DFT results

Q: What does r2SCAN+rVV10 shifted to the HSE06 gap give for K2MnS2 (#72)?
A: The zero-frequency electronic refractive index is 1.96, the high-frequency dielectric constant is 3.85, the real part of the complex refractive index at 589 nm is 2.04, the long-wavelength refractive-index anisotropy is 0.116, the refractive-index anisotropy at 589 nm is 0.142 and the Abbe value is 16.